DFT results

According to r2SCAN, Pa2MoSi2 in P4/mbm has a mean Bader basin volume (Pa) of 21.2 Å³, a mean Bader basin volume (Mo) of 19.9 Å³ and a mean Bader basin volume (Si) of 17.7 Å³.
According to r2SCAN, Cu2InSn in Amm2 has a volume of 17.8 Å³ per atom.
At the r2SCAN level, Ca2ZnSi3 in Fmmm shows a unscreened plasma energy of free electrons of 3.64 eV, a least unscreened plasma energy over polarisations of 2.36 eV, a lowest plasmon of 14.19 eV, a sunlight absorbed by an opaque piece of 56 %, a daylight through a 10 nm film of 49 % and a width of hyperbolic range of 0.00 eV.
According to r2SCAN, VPd5Se in P4/mmm has a largest atomic moment of 1.85 μB, a magnetisation of 0.00 T, a size of the spin polarisation at Fermi level of 0.00 % and a lead of parallel spins over the best other order of -30 meV per magnetic atom.
According to r2SCAN, Y4Cu7O16 in P-1 has a nearest neighbours (Cu–O) of 1.79 Å and a nearest neighbours (Y–O) of 2.21 Å.
At the DD-r2SCANH level, Mg4HfSiO8 in F-43m shows a calculated band gap of 7.96 eV.
At the r2SCAN+rVV10 level, Li3VSe2S2 in Cmm2 shows a field gradient Vzz (V) of 0.55 ×10²¹ V/m², a field gradient's asymmetry (V) of 0.89, a quadrupole coupling size (V) of 0.692 MHz, a highest NQR line (V) of 0.136 MHz, a field gradient Vzz (Se) of 4.05 ×10²¹ V/m² and a field gradient's asymmetry (Se) of 0.04.
At the r2SCAN+rVV10 level, GeSiS3 in P21/c (T/K = 300) shows a frequency below which heat is carried (50%) of 35 cm-1 and a frequency below which heat is carried (90%) of 195 cm-1.
According to HSE06, In4N2AsSb in P-4m2 (uniaxial [100] strain of +1.5%, laterally clamped) has a calculated band gap of 0.00 eV.
At the r2SCAN+U+rVV10 level, NiPdF2 in R-3m shows a plasma frequency of 3.10 eV, a rms Fermi velocity of 2.33 ×10⁵ m/s, a resistivity times mean free path of 17.5 ×10⁻¹⁶ Ω m², a lowest plasma frequency of 0.09 eV, a highest plasma frequency of 3.80 eV and a resistivity times mean free path along best axis of 11.7 ×10⁻¹⁶ Ω m².
According to HSE06, MoCu2Ni in P4/mmm (remark: doubtful: a missing or small moment may come from starting with too little spin, or none) has a lowest optical phonon at the zone centre (negative if imaginary) of 87.57 cm⁻¹.
At the r2SCAN level, K2SnI6 in P21/c shows an energy of formation of -1.15 eV per atom.